Computed values

According to SG4, SnTeS4 (space group C2/m) has a theoretical energy gap of 0.62 eV.
At the r2SCAN + spin-orbit coupling level, holes in InAuBa2O4 (space group P4/mmm) shows a Seebeck coefficient α for a doping density of 1e+18/cm³ at 300 K of 698 uV/K, a Seebeck coefficient α for a doping density of 1e+19/cm³ at 300 K of 500 uV/K, a Seebeck coefficient α for a doping density of 1e+20/cm³ at 300 K of 307 uV/K and a Seebeck coefficient α for a doping density of 1e+21/cm³ at 300 K of 148 uV/K.
At the r2SCAN meta-GGA level, Pt4PdLa (space group P-6m2) shows a G of 73.4 GPa, a modulus of elasticity of 194 GPa, a Poisson's coefficient ν of 0.33, a ρ_calc of 15.3 g/cm3, an inverse volume compressibility of 185 GPa and a universal anisotropy index A^U of 0.09.
At the r2SCAN+rVV10 level, C6H6Cl2FeN2S2 (space group C2/c) shows a ΔE_hull of 281 meV atom⁻¹, a cohesive energy of the solid of 4.57 eV per atom and a ρ_calc of 2.11 g/cm3.
At the r2SCAN meta-GGA level, K3GdB6H24 (space group P21/c) shows a G of 7.0 GPa, a modulus of elasticity of 17.9 GPa, a Poisson's coefficient ν of 0.28, a ρ_calc of 1.69 g/cm3, an inverse volume compressibility of 13.6 GPa and a universal anisotropy index A^U of 0.43.
According to r2SCAN meta-GGA, Ir3Rh3Cr2 (space group Pmmm) has a ħω_p of 7.01 eV, a √⟨v_F²⟩ of 5.66 ×10⁵ m/s, a product of electrical resistivity ρ and carrier mean free path λ of 6.01 ×10⁻¹⁶ Ω m², a lowest Drude plasma frequency of 6.57 eV, a largest principal value of ω_p of 7.30 eV and a figure of merit ρλ along the optimal transport axis of 5.57 ×10⁻¹⁶ Ω m².
According to r2SCAN meta-GGA, a dilute P impurity in Ni2YGe2 (space group I4/mmm) (remark: it replaces Ge) has a dissolution enthalpy under solute-saturated conditions of -0.02 eV and a volume change of -5.2 Å³ per solute atom.
According to DFT (PBEsol), Cd at the Sn position (CdSn) (4-fold site) in Sn3ZnPt4Ca2 (space group C222) (1 out of 9) has an energy of substitution of 0.66 eV.